Simulation summary

| crystal | symmetry | system | method | remark | result |
|---|---|---|---|---|---|
| ZnMo<sub>2</sub>O<sub>4</sub> | C2/c, #15 | - | r²SCAN | - | E<sub>f</sub> -1.70 eV atom⁻¹ |
| Li2CeSe3 | C2/m | - | r2SCAN shifted to the HSE06 gap | - | theoretical blueshift of the absorption onset from the bandgap 0.16 eV; direct optical absorption onset E<sub>onset</sub> at 10 μm⁻¹ 2.09 eV; 589 nm absorption coefficient due to k-conserving transitions 12 per μm; ideal solar cell efficiency for a 0.5 μm thick absorber with direct absorption only 21.4 % |
| AgIn<sub>3</sub>P<sub>2</sub>Te<sub>2</sub> | P-4m2, #115 | - | r2SCAN and r2SCAN+rVV10 | - | highest polar longitudinal optical phonon frequency 316 cm⁻¹ |
| P-3m1 La2O3(0001) on Pmn21 Cu2MgSiS4(110) | - | - | r2SCAN+rVV10 with HSE06 band edges | - | VBM of La<sub>2</sub>O<sub>3</sub> relative to Cu<sub>2</sub>MgSiS<sub>4</sub> -1.51 eV; CBM of La<sub>2</sub>O<sub>3</sub> relative to Cu<sub>2</sub>MgSiS<sub>4</sub> 0.656 eV |
| Li<sub>2</sub>BaI<sub>4</sub> | I-42d, #122 | - | r2SCAN+rVV10 | - | mean Bader effective charge Q<sub>B</sub> of Li 0.90 e; mean Bader effective charge Q<sub>B</sub> of Ba 1.52 e; mean Bader effective charge Q<sub>B</sub> of I -0.83 e |
| YNb<sub>2</sub>O<sub>6</sub> | C2/m, #12 | - | r²SCAN | - | bulk modulus 135 GPa |
| Hg<sub>2</sub>PdF<sub>6</sub> | P4<sub>2</sub>/mnm, #136 | - | r²SCAN | - | net spin moment 0.00 μB per atom |
| hcp elemental silver | P6<sub>3</sub>/mmc, #194 | +2% (11-20) biaxial strain | r²SCAN | without LO-TO splitting | top zone-centre optical mode 144 cm⁻¹ |
| CuPdP<sub>2</sub>O<sub>7</sub> | C2, #5 | - | r2SCAN+U | - | θ<sub>CW</sub> -49 K |
| LiAcVN3 | Cmcm | - | r²SCAN | - | cohesive energy (E<sub>coh</sub>) 5.24 eV atom⁻¹; density 7.35 g/cm^3; energy of formation including the spin-orbit interaction -1.212 eV atom⁻¹ |
| Mg<sub>2</sub>NbPd<sub>3</sub> | P4/mmm, #123 | +2% (100) biaxial strain | N12 | - | D(E) averaged from about 0.2 eV below to about 0.2 eV above E<sub>F</sub> 0.449 states/eV per atom; mean in-plane normal stress in the tension-positive convention 4.440 GPa |
| C<sub>18</sub>H<sub>16</sub> | P2<sub>1</sub>/c, #14 | - | r2SCAN+rVV10 | - | E<sub>f</sub> -0.01 eV atom⁻¹ |
| Nb<sub>2</sub>Mn<sub>4</sub>Zn<sub>3</sub>C<sub>3</sub> | C2/c, #15 | - | r²SCAN | - | cell volume per atom 12.0 Å^3/atom |
| MnRh5 | P4/mmm | - | r²SCAN | - | net spin moment 0.00 μB per atom |
| Mn<sub>5</sub>Fe | - | film, in (010) orientation,, thickness ≈ 11 Å, Cr substituted for the outermost Mn | PBEsol | doubtful | theoretical VBM–CBM gap 0.00 eV |
| ZrAs<sub>2</sub>O<sub>6</sub>F<sub>2</sub> | P-3m1, #164 | - | DD-RSH-CAM | - | theoretical minimum direct band gap 8.570 eV |
| RbMnCr<sub>2</sub>O<sub>8</sub> | P-1, #2 | - | r2SCAN+U | - | mean-field ordering temperature 45 K; θ<sub>CW</sub> -49 K; energy span of the magnon dispersion 6.0 meV; maximum magnon velocity 4.5 km/s |
| Sr<sub>2</sub>Ag<sub>4</sub>SnBi<sub>3</sub> | P-4m2, #115 | - | r2SCAN+rVV10 | - | density of states at the Fermi energy including spin-orbit interaction 0.22 per eV per atom |
| ZnAlAsS | R3m, #160 | (11-20) surface plane, top layer ZnAlAsS, then ZnAlAsS, from the bulk band edges | HSE06 | - | VBM depth below vacuum 5.85 eV |
| Cs<sub>2</sub>GeAs<sub>2</sub> | Ibam, #72 | - | vdW-DF-cx | - | cell volume per atom 35.9 Å^3/atom |
| HfZrGe<sub>2</sub>O<sub>8</sub> | I-4, #82 | - | PBEsol | - | Wulff-averaged surface energy 1.39 J m-2; relative area of the most exposed facet family in the Wulff construction 37 %; flatness of the crystal's equilibrium form 1.25; elongation of the equilibrium morphology 1; sphericity of the Wulff shape 0.93; energy of formation for a particle 5 nanometres in size -2.539 eV atom⁻¹ |
| C<sub>6</sub>H<sub>6</sub>CdN<sub>4</sub>O<sub>4</sub> | P-1, #2 | conduction electrons | HSE06 with spin–orbit coupling | The electrons are so heavy that they may hop rather than move in bands, which the calculation assumes | maximum power factor per unit relaxation time (PF/τ) at 300 K 4.9 ×10¹⁰ W/(m K² s); maximum power factor per unit relaxation time (PF/τ) at 600 K 4.0 ×10¹⁰ W/(m K² s); maximum power factor per unit relaxation time (PF/τ) at 900 K 4.4 ×10¹⁰ W/(m K² s) |
| yavapaiite-type BaHfP<sub>2</sub>O<sub>8</sub> | - | ε = +1.5% along [001], all other strain components zero | r²SCAN | - | softest optical mode frequency at q = 0 (negative if unstable) 41.58 cm⁻¹; average ε<sub>∞</sub> 2.810; orientationally averaged refractive index in the long-wavelength limit 1.676 |
| MgZn<sub>7</sub>Si<sub>4</sub> | P-43m, #215 | - | PBEsol | - | bulk modulus 78 GPa |
| MgHg2Cd2Te5 | Cm | - | an optimally tuned hybrid (PBE-based, with a spin-orbit correction) | - | theoretical E<sub>g</sub>,dir − E<sub>g</sub>,fund (OT hybrid functional) 0.00 eV |
| VOF (vanadium(III) oxyfluoride) | P4<sub>1</sub>2<sub>1</sub>2, #92 | - | HSE12 | - | theoretical VBM–CBM gap 3.32 eV |
| Ga<sub>2</sub>Al<sub>2</sub>AsN<sub>3</sub> | P3m1, #156 | - | SCAN+rVV10 | doubtful: it includes the strain energy of another functional's geometry | E<sub>f</sub> -0.88 eV atom⁻¹ |
| FeNi<sub>14</sub>Rh | Amm2, #38 | - | r²SCAN | - | D(E<sub>F</sub>) 1.02 per eV per atom |
| BaRh<sub>2</sub>Si<sub>9</sub> | C2/c, #15 | - | HSE06 with spin–orbit coupling | - | σ/τ in the direction of maximum conductivity at zero doping and T = 300 K 0.0087 ×10¹⁸ per Ω m s; σ/τ in the direction of maximum conductivity at zero doping and T = 600 K 0.57 ×10¹⁸ per Ω m s; σ/τ in the direction of maximum conductivity at zero doping and T = 900 K 2.6 ×10¹⁸ per Ω m s; second-highest principal conductivity over scattering time at 300 K without doping 0.0030 ×10¹⁸ per Ω m s; second-highest principal conductivity over scattering time at 600 K without doping 0.26 ×10¹⁸ per Ω m s; second-highest principal conductivity over scattering time at 900 K without doping 1.6 ×10¹⁸ per Ω m s |
| P-3m1 Mg3Sb2(0001) on Fd-3m Si(111) | - | - | r2SCAN+rVV10 | - | smallest cross-interface atomic separation 2.62 angstrom |
| Si2GeSn | P3m1 | Mg substituting for Sn (next to 3 Ge and 1 Si), 1 in 12 | HSE06 | - | theoretical energy of the lowest unoccupied state relative to the highest occupied state 0.000 eV |
| alpha-FeC<sub>2</sub>O<sub>4</sub>·2H<sub>2</sub>O | - | - | r2SCAN+rVV10 | - | net spin moment 0.00 μB per atom |